Simulation summary

compound & space group & method & surface ionisation energy by G0W0 [eV] & surface electron affinity by G0W0 at the most stable face [eV] \\
\hline
Te₄O₉(0001) slab & R3̄ & band alignment in G0W0 (on r2SCAN's bands) & 8.02 & 3.80 \\